DFT results

Crystal  Symmetry  Theory  Unit cell volume (Z = 1) [Å³]
CdAg  P-6m2  PBEsol  36.45